Sc3Mg2Ru (Cmmm) / r2SCAN meta-GGA / minimum Sc–Ru interatomic distance 2.75 angstrom / minimum Sc–Mg interatomic distance 2.87 angstrom
Na2PuSbSe4 (P2/m) / r2SCAN+rVV10 / number of electrons in occupied 6d states per Pu atom 2.1 / number of electrons in occupied 5f states per Pu atom 5.3 / normalized first moment of the occupied Pu 5f projected density of states about the VBM -0.62 eV / number of electrons in occupied 5s states per Sb atom 1.9 / normalized first moment of the occupied Sb 5s projected density of states about the VBM -8.26 eV / number of electrons in occupied 5p states per Sb atom 2.3
a-Ca0.9Ta0.1O1.15/GaN / r2SCAN with hybrid band edges (remark: a learned potential made the glass; this method failed a lab check: barrier for electrons) / conduction band offset (Ca0.9Ta0.1O1.15 relative to GaN) 1.524 eV
ScHf2Fe9 (R-3m), -1.5% uniaxial strain along [0001] / DFT (PBEsol) / electronic DOS in a window of about ±0.4 eV centered on the Fermi energy 1.067 states/eV per atom / spin polarisation of the electronic states near the Fermi level -8.53 % / largest atomic spin magnetic moment 1.766 μ_B / ΔE vs. the undeformed cell 2.346 meV atom⁻¹ / uniaxial stress (tension positive) -3.610 GPa
TiWCu (P4/nmm) / DFT (PBEsol) / frequency of the lowest Γ-point optical mode (negative values denote imaginary frequencies) 110.8 1/cm
VMn5Ga4 (P4/mmm) / r2SCAN meta-GGA / minimum V–Mn interatomic distance 2.57 angstrom / minimum Mn–Ga interatomic distance 2.63 angstrom
Li3Zr4F19 (P-1) / r2SCAN meta-GGA / bulk elastic modulus 38 GPa
Ti5NbRh4 (P4/mmm) / r2SCAN meta-GGA / absorptive part of the interband relative permittivity at 3 eV 20 / absorptive part of the interband relative permittivity at 5 eV 12
BaSrGa2Ge2 (P63/mmc) / r2SCAN meta-GGA / 5d-projected local density of states at the Fermi level per eV per barium atom 0.89 / 4d-projected local density of states at the Fermi level per eV per strontium atom 0.55 / 4s-projected local density of states at the Fermi level per eV per gallium atom 0.034 / 4p-projected local density of states at the Fermi level per eV per gallium atom 0.33 / 4s-projected local density of states at the Fermi level per eV per germanium atom 0.018 / 4p-projected local density of states at the Fermi level per eV per germanium atom 0.23
Zr2Ti2CrN5 (I4/mmm), neutral N vacancy defect (next to 1 Cr, 1 Ti and 4 Zr), 50-atom cell / r2SCAN meta-GGA / average nearest-neighbor outward relaxation at the defect site 0.027 angstrom / maximum host-atom displacement 0.064 angstrom
Na3Mn2SbO6 (C2/m) / HSE06 hybrid DFT / calculated bandgap 2.73 eV
LaAlSn (P-6m2) / r2SCAN meta-GGA / number of electrons in occupied 5d states per La atom 2.3 / barycentre of the filled part of the La 5d band referenced to the Fermi energy -1.97 eV / number of electrons in occupied 4f states per La atom 0.1 / barycentre of the filled part of the La 4f band referenced to the Fermi energy -1.69 eV / number of electrons in occupied 3p states per Al atom 2.1 / barycentre of the filled part of the Al 3p band referenced to the Fermi energy -3.10 eV